Calculated properties

formula & symmetry & case & functional & result & experimental value \\
\hline
monoclinic MoNb & C2/m, no. 12 & - & WC & density of states within about 0.2 eV of the Fermi level 0.661 states/eV per atom & - \\
LaCu2Zn2 & I4/mmm & - & PBEsol & density of states within about 0.2 eV of the Fermi level 0.659 states/eV per atom; shear modulus (Hill average) 21.00 GPa; Young's modulus (Hill average) 58.81 GPa; elastic constant C11 121.8 GPa; elastic constant C12 84.60 GPa; elastic constant C13 92.18 GPa & - \\
tetragonal AsBi$_2$Ga$_3$ & I-4m2, no. 119 & - & HSE06 & density of states within about 0.2 eV of the Fermi level 0.016 states/eV per atom & - \\
In8GaBi2 & Immm & (001) surface, 8.1 Å film & PBEsol & density of states within about 0.2 eV of the Fermi level 0.620 states/eV per atom & - \\
orthorhombic AlCuGa$_2$La & Imm2, no. 44 & - & BEEF-vdW & density of states within about 0.2 eV of the Fermi level 0.300 states/eV per atom & - \\
NiCu3In2 & P-3m1 & +1.2% biaxial strain in the (10-10) plane & PBEsol & density of states within about 0.2 eV of the Fermi level 0.307 states/eV per atom; energy relative to the unstrained cell 1.739 meV/atom; mean in-plane stress, positive in tension 1.676 GPa & - \\
MnAl & Pm-3m & +0.8% biaxial strain in the (001) plane & LDA & density of states within about 0.2 eV of the Fermi level 1.052 states/eV per atom; mean Fermi velocity 2.798 10⁵ m/s; spin polarisation near the Fermi level -81.89 %; largest spin moment on one atom 1.676 μB; energy relative to the unstrained cell -0.223 meV/atom; mean in-plane stress, positive in tension -0.150 GPa & unstrained MnAl (τ, P4/mmm): ordered moment 1.94 μB (for Mn) \\
BaAgAlGa2 & Imm2 & - & vdW-DF & density of states within about 0.2 eV of the Fermi level 0.402 states/eV per atom & - \\
triclinic F$_6$Rb$_3$Zn & P-1, no. 2 & - & vdW-DF-C09 & density of states within about 0.2 eV of the Fermi level 0.892 states/eV per atom & - \\
tetragonal Mg$_5$Zr$_3$ & I4/mmm, no. 139 & -3% isotropic strain within the (001) plane & LDA & density of states within about 0.2 eV of the Fermi level 0.931 states/eV per atom & - \\
tetragonal FeCl$_4$ (iron tetrachloride) & I-42m, no. 121 & - & rVV10 & density of states within about 0.2 eV of the Fermi level 0.973 states/eV per atom; spin polarisation near the Fermi level 100 %; largest spin moment on one atom 3.084 μB & - \\
monoclinic SeTeZr & P2$_1$/m, no. 11 & pressure: 8 GPa & HLE17 & density of states within about 0.2 eV of the Fermi level 0.215 states/eV per atom & - \\
hexagonal Bi$_3$CoCu & P6$_3$mc, no. 186 & - & r2SCAN & density of states within about 0.2 eV of the Fermi level 0.737 states/eV per atom & - \\
tetragonal AgHfZnZr & P4mm, no. 99 & - & optB86b-vdW & density of states within about 0.2 eV of the Fermi level 0.431 states/eV per atom; mean Fermi velocity 4.606 10⁵ m/s & - \\
cubic Ba$_3$InO & Pm-3m, no. 221 & +3% isotropic strain within the (001) plane & PBEsol & density of states within about 0.2 eV of the Fermi level 0.892 states/eV per atom; Drude plasma energy (mean over directions) 3.016 eV; Drude plasma energy (in the basal plane) 2.971 eV; Drude plasma energy (along c) 3.102 eV; resistivity times mean free path, ρλ (mean over directions) 19.30 10⁻¹⁶ Ω m²; resistivity times mean free path, ρλ (in the basal plane) 20.05 10⁻¹⁶ Ω m² & - \\
HfSnSe2Te2 & Cm & - & r2SCAN+D3(BJ) & density of states within about 0.2 eV of the Fermi level 0.195 states/eV per atom; shear modulus (Hill average) 14.93 GPa; Young's modulus (Hill average) 37.69 GPa; Poisson's ratio (Hill average) 0.262 & - \\
rhombohedral CoNb$_2$Ni$_3$ & R-3m, no. 166 & pressure: 10 GPa & PBEsol & density of states within about 0.2 eV of the Fermi level 1.494 states/eV per atom & - \\
orthorhombic Mo$_4$SnV & Cmmm, no. 65 & pressure: 6 GPa & rev-vdW-DF2 & density of states within about 0.2 eV of the Fermi level 0.985 states/eV per atom & - \\
tetragonal CuPdSi$_2$ & P4/mmm, no. 123 & - & SCAN+rVV10 & density of states within about 0.2 eV of the Fermi level 0.376 states/eV per atom & - \\
α-ruthenium(III) iodide & R-3, no. 148 & freestanding sheet, 1-layer slab & rVV10 & density of states within about 0.2 eV of the Fermi level 1.545 states/eV per atom & - \\
rhombohedral BaCaGaPd & R3m, no. 160 & - & r2SCAN+SOC & density of states within about 0.2 eV of the Fermi level 0.936 states/eV per atom & - \\
tetragonal IrRuSnTi & I-4m2, no. 119 & - & AM05 & density of states within about 0.2 eV of the Fermi level 0.311 states/eV per atom; mean Fermi velocity 5.928 10⁵ m/s & - \\
(001) monoclinic Nb$_6$Ti$_2$Zr surface & C2/m, no. 12 & film 14.0 angstroms in thickness & HSE12s+SOC & density of states within about 0.2 eV of the Fermi level 1.238 states/eV per atom & - \\
2H-NbSe2 & P63/mmc & +4.5% biaxial strain in the (0001) plane, other dimensions held & LDA & density of states within about 0.2 eV of the Fermi level 1.102 states/eV per atom; energy relative to the unstrained cell 51.06 meV/atom; mean in-plane stress, positive in tension 7.750 GPa & - \\